According to PBEsol, Lu4Hf6Ga2N5 (space group C2/m, monoclinic) has a total spin moment of 0.00 μB per formula unit.